Ta3CrW2C3 (P3m1)
functional: PBEsol
unit cell volume: 112.5 Å³
number of formula units Z: 1
volume per atom: 12.50 Å³